formula  symmetry  case  theory  Sommerfeld coefficient γ [mJ/(mol K²)]
Fe6Al2GaB6  C2/m  -  PBEsol+DMFT  79.08
VPdS2  P-6m2, no. 187  -  PBEsol+DMFT  8.848
Ru3Al  Fm-3m  -  PBEsol+DMFT  21.500
Sc2RuNi  Fm-3m  -  PBEsol+DMFT  5.128
Ti3Pd4In2  P-3m1, no. 164  (10-10)-oriented surface, d_slab = 3.8 Å  PBEsol+DMFT  70.128
CoAuCuBi3  P-3m1, no. 164  -0.8% biaxial strain parallel to (11-20)  PBEsol+DMFT  10.806
Ti4CoAu3  P4/mmm  -  PBEsol+DMFT  41.264
VGa3  I4/mmm, no. 139  -  PBEsol+DMFT  3.680